Calculated properties

Formula  Space group  Functional  Result
Na₃PaTe₄  Cmmm  r2SCAN+rVV10  volume of the conventional unit cell 503.4 Å³; number of formula units Z 2
Sr2GeO4  P21/m  DFT-r2SCAN  unit-cell volume 221.2 Å³; number of atoms in the cell 14; volume per atom 15.80 Å³